[DFT-HSE06] LiCu3Ge2O6 (C2/m): unit cell volume = 250.8 Å³, number of formula units Z = 2
[DFT-r2SCAN] zinc-blende beryllium selenide: unit cell volume (Z = 4) = 137.6 Å³, volume per atom = 17.20 Å³
[DFT-PBE] TiZrBa2O6 (Pmm2, No. 25): unit cell volume = 143.2 Å³, number of formula units Z = 1
[DFT-r2SCAN] tungsten triselenide (P4/nmm, No. 129): unit cell volume = 279.9 Å³, number of atoms in the cell = 8, volume per atom = 34.99 Å³
[DFT (LDA)] ZnCdTe2 (P-4m2): unit cell volume = 120.1 Å³, number of atoms in the cell = 4
[DFT-PBE] chalcopyrite manganese germanium diarsenide: unit cell volume (16 atoms) = 377.9 Å³, volume per atom = 23.62 Å³
[rev-vdW-DF2] CsZr3Te2 (Cmcm): unit cell volume (24 atoms) = 685.7 Å³
[rev-vdW-DF2] ordered PbS0.25Se0.75 (Pmm2, No. 25): unit cell volume = 229.4 Å³, number of atoms in the cell = 8